DFT results

monoclinic LiInMo2O8 (lithium indium molybdate) (space group P21/c) was studied in r2SCAN meta-GGA, where its unit-cell volume equals 713.8 Å³, its number of formula units Z equals 4 and its volume per atom equals 14.87 Å³.
orthorhombic Mn2O6Si (space group Pbcn) was studied in r2SCAN+U, where its unit cell volume (Z = 4) equals 310.3 Å³.
Within rVV10, rhombohedral Pd3S5Se (space group R3) is found to have a unit cell volume (hexagonal axes) of 506.2 Å³ and a number of formula units Z of 3.
Within r2SCAN meta-GGA, orthorhombic BaNiO2 (space group Cmcm) is found to have a unit cell volume (Z = 4) of 277.3 Å³.
Within r2SCAN+rVV10, monoclinic BaIn2Sb4Sr2 (space group C2/m) is found to have a conventional cell volume (18 atoms) of 615.8 Å³ and a volume per atom of 34.21 Å³.
cubic BaGePt (space group P213) was studied in PET-OMAD-S (machine-learned potential), where its unit cell volume (12 atoms) equals 305.9 Å³.
trigonal MgO2Zn (space group P3m1) was studied in PBEsol+D3, where its unit cell volume equals 112.8 Å³ and its number of formula units Z equals 3.
Within r2SCAN+rVV10, BaMg2CoH8 (space group Pmmm) is found to have a cell volume of 127.4 Å³ and a number of formula units Z of 1.
orthorhombic V2O5 (vanadium pentoxide) (space group Fdd2) was studied in r2SCAN+rVV10, where its unit cell volume (Z = 8) equals 895.4 Å³.
NaGaH3 (space group P21/c) was studied in r2SCAN meta-GGA, where its unit cell volume equals 283.6 Å³, its number of atoms in the cell equals 20 and its volume per atom equals 14.18 Å³.
Within r2SCAN meta-GGA, tetragonal LuO4U (space group I41/amd) is found to have a unit-cell volume (24 atoms) of 295.9 Å³.
cubic Ba2YNbO6 (BYNO) (space group Fm-3m) was studied in r2SCAN meta-GGA, where its conventional cell volume (Z = 4) equals 605.6 Å³ and its volume per atom equals 15.14 Å³.
Within r2SCAN+rVV10, KTlO (space group R3m) is found to have a volume of the unit cell (hexagonal axes) of 195.7 Å³ and a number of formula units Z of 3.
Within GGA-PBEsol, monoclinic Ni3Ta is found to have a unit-cell volume of 190.4 Å³ and a number of formula units Z of 4.
tetragonal MoW3 (space group P4/nmm) was studied in r2SCAN meta-GGA, where its cell volume V equals 126.7 Å³ and its number of formula units Z equals 2.
tetragonal CaGe2Zn2 (space group I4/mmm) was studied in r2SCAN meta-GGA, where its volume of the unit cell (Z = 2) equals 191.5 Å³.
ZnPbO3 (space group R-3) was studied in GGA-PBEsol, where its cell volume V (hexagonal axes, Z = 6) equals 368.0 Å³.
tetragonal TaW4 (space group I4/m) was studied in GGA-PBEsol, where its cell volume V equals 160.1 Å³ and its number of formula units Z equals 2.
GaBPAs (space group R3m) was studied in MACE-MPA-0 (machine-learned potential), where its unit cell volume (hexagonal axes, 12 atoms) equals 206.5 Å³.
Within r2SCAN meta-GGA, tetragonal Ca2NiO3PSc (space group P4/nmm) is found to have a conventional cell volume of 227.4 Å³ and a number of atoms in the cell of 16.
Within GGA-PBE, rhombohedral NbO6Pb2Zr (space group R3m) is found to have a unit cell volume (hexagonal axes) of 427.3 Å³ and a number of atoms in the cell of 30.
rhombohedral BeCdSSe (space group R3m) was studied in r2SCAN meta-GGA, where its conventional cell volume (hexagonal axes, 12 atoms) equals 252.9 Å³.
Within HSE06 hybrid DFT, K2CdZnF6 (space group Fm-3m) is found to have a conventional cell volume (40 atoms) of 615.2 Å³ and a volume per atom of 15.38 Å³.
Within SevenNet-0 (machine-learned potential), tetragonal Al2La4O (space group I4/mmm) is found to have a unit cell volume (Z = 2) of 404.6 Å³.
Rb2TeF4Br2 (space group I4/mmm) was studied in r2SCAN meta-GGA, where its cell volume V (Z = 2) equals 498.5 Å³.
monoclinic Hf5LaN4 (space group C2/m) was studied in GGA-PBEsol, where its cell volume (20 atoms) equals 298.4 Å³ and its volume per atom equals 14.92 Å³.
Within r2SCAN meta-GGA, orthorhombic CoN4SrZr2 (space group Cmcm) is found to have a conventional cell volume (Z = 4) of 415.4 Å³.
SnGe2S4O2 (space group P1) was studied in MACE-MPA-0+D3(BJ) (machine-learned potential), where its cell volume (Z = 1) equals 191.2 Å³.
tetragonal CoFeMn2 (space group P4mm) was studied in r2SCAN meta-GGA, where its unit cell volume equals 49.72 Å³, its number of formula units Z equals 1 and its volume per atom equals 12.43 Å³.
Within GGA-PBEsol, monoclinic GaInSe2Te2Zn (space group C2) is found to have a conventional cell volume of 396.8 Å³ and a number of formula units Z of 2.
orthorhombic AlP (aluminum phosphide) (space group Cmc21) was studied in GGA-PBEsol, where its cell volume V (Z = 4) equals 163.8 Å³.
orthorhombic As2Ca4Pd (space group Cmmm) was studied in r2SCAN+rVV10, where its cell volume V equals 425.0 Å³, its number of formula units Z equals 2 and its volume per atom equals 30.36 Å³.